Calculated properties

With DFT-LDA, we obtain for cubic GaSb a volume of the conventional unit cell (Z = 4) of 224.8 Å³.